r²SCAN+rVV10 predicts that CaTc2O8 [P-3m1, no. 164] (remark: doubtful) has a hole eff. mass (directional harmonic avg.) of 3.094 mₑ.
HSE06 predicts that Al2NP [Pmn2_1, no. 31] (remark: doubtful) has a hole eff. mass (directional harmonic avg.) of 0.402 mₑ.
vdW-DF3-opt1 gives barium aluminum tantalate [Fm-3m, no. 225] a hole eff. mass (directional harmonic avg.) of 1.188 mₑ.
optB88-vdW predicts that Ag2AlBS4 [I-4, no. 82] has a hole eff. mass (directional harmonic avg.) of 0.917 mₑ.
PBEsol gives K2RbSc3Te6 [Cm, no. 8] (remark: doubtful) a hole eff. mass (directional harmonic avg.) of 0.304 mₑ.
r²SCAN+D3(BJ)-ATM gives Mg6GeO8 [Fm-3m, no. 225] a hole eff. mass (directional harmonic avg.) of 1.207 mₑ.
HISS predicts that C13H10N4O5 [C2, no. 5] (at 1 GPa) (remark: doubtful) has a hole eff. mass (directional harmonic avg.) of 2.757 mₑ.
TASK predicts that InGa2AlSb4 [I-4, no. 82] has a hole eff. mass (directional harmonic avg.) of 0.126 mₑ.
r2SCAN predicts that Ag2CdGeSe2S2 [P1, no. 1] has a hole eff. mass (directional harmonic avg.) of 0.418 mₑ.
vdW-DF2 predicts that TiSiC2 [P-4m2] has a hole eff. mass (directional harmonic avg.) of 1.310 mₑ.
LDA gives C16H11ClO [P1, no. 1] a hole eff. mass (directional harmonic avg.) of 2.733 mₑ.
MN15-L gives GeHfO3 [P21/m] (remark: doubtful) a hole eff. mass (directional harmonic avg.) of 1.627 mₑ.
SCAN+rVV10 predicts that Cu2TiSe2Te [Imm2, no. 44] (+3% biaxial strain in the (001) plane, other dimensions held) has a hole eff. mass (directional harmonic avg.) of 0.687 mₑ.
LDA gives Sr2HfS4 [I4/mmm, no. 139] (remark: doubtful: the gap is so narrow that the bands may be inverted) a hole eff. mass (directional harmonic avg.) of 0.732 mₑ.
rVV10 predicts that GeH3Br [Cmc21] (remark: doubtful) has a hole eff. mass (directional harmonic avg.) of 1.129 mₑ.
WC predicts that RbCsSc2S4 [P-6m2] has a hole eff. mass (directional harmonic avg.) of 0.588 mₑ.
PBEsol predicts that CaTl2Se2O8 [R-3m, no. 166] (remark: doubtful: two programs disagree under PBEsol) has a hole eff. mass (directional harmonic avg.) of 1.791 mₑ.
LDA predicts that calcium dioxide [C2/c, no. 15] has a hole eff. mass (directional harmonic avg.) of 2.299 mₑ.
r²SCAN+rVV10 predicts that Sn4GeSi3 [Cm, no. 8] has a hole eff. mass (directional harmonic avg.) of 0.083 mₑ and a mixing enthalpy with respect to Cm Ge5Si3 and Cm Sn5Si3 of 9.131 meV atom⁻¹.
HSE06 gives RaAs2O6 [P-31m, no. 162] (+1.6% uniaxial strain along [1-100]) (remark: doubtful) a hole eff. mass (directional harmonic avg.) of 1.867 mₑ.
r²SCAN+D3(BJ) gives La2Sb2O4I3Br [I4mm] a hole eff. mass (directional harmonic avg.) of 1.209 mₑ.
LDA predicts that SiH3Cl [Cmc21] (remark: doubtful) has a hole eff. mass (directional harmonic avg.) of 1.719 mₑ.
r2SCAN predicts that FrRbMnF5 [Pmmm] (remark: doubtful) has a hole eff. mass (directional harmonic avg.) of 2.651 mₑ.
PBEsol predicts that ZnBi2PbO6 [R3, no. 146] has a hole eff. mass (directional harmonic avg.) of 3.000 mₑ.